First-principles data

Crystal; Space group; Method; Reflectance (450 nm) [%]; Reflectance (550 nm) [%]; Reflectance (633 nm) [%]; Reflectance (650 nm) [%]
Ca6Bi2NS; Fm-3m; r2SCAN+rVV10; 38; 28; 21; 20
SmAu2In; Fm-3m; DFT (r2SCAN); 45; 72; 78; 79
WNi4Ir; F-43m; DFT (r2SCAN); 65; 68; 68; 68
La2Rh2Au; P4/mbm; DFT (r2SCAN); 52; 55; 58; 57